DFT results

cubic Ba2TiNbO6 in Fm-3m, No. 225; r²SCAN+U; 2p orbital population per O atom (occupied states): 5.0; occupied O 2p band centre relative to the VBM: -5.16 eV
hexagonal Tb8CoGa3 in P6_3mc, No. 186; r2SCAN meta-GGA; 5d orbital population per Tb atom (occupied states): 2.1; occupied Tb 5d band centre relative to the VBM: -1.64 eV; 3d orbital population per Co atom (occupied states): 7.8; occupied Co 3d band centre relative to the VBM: -1.77 eV; 4s orbital population per Ga atom (occupied states): 1.2; occupied Ga 4s band centre relative to the VBM: -6.36 eV
orthorhombic La3Au2Zn3 in Cmcm, No. 63; r2SCAN meta-GGA; 5d orbital population per La atom (occupied states): 2.5; lanthanum 5d band centre (filled states only, Fermi level at zero): -2.03 eV; 4f orbital population per La atom (occupied states): 0.2; lanthanum 4f band centre (filled states only, Fermi level at zero): -1.62 eV; 5d orbital population per Au atom (occupied states): 9.6; gold 5d band centre (filled states only, Fermi level at zero): -5.03 eV
α-Bi2O2(SeO3) in Aem2; r²SCAN+rVV10; 2p orbital population per O atom (occupied states): 4.9; occupied O 2p band centre relative to the VBM: -2.65 eV